DFT results

DFT-r2SCAN run on trigonal Mg₂SrN₂ (P3̄m1) finished: V/N = 14.3 Å³ per atom
DFT-r2SCAN run on hexagonal AcS₃ (P6₃/m) finished: V/N = 33.9 Å³ per atom
PET-OMat-S (machine-learned potential) run on cubic Cu₂MgGe (Fm3̄m) finished: V/N = 14.5 Å³ per atom
r2SCAN+D4 run on zinc-blende GaSb (F-43m) finished: V/N = 28.5 Å³ per atom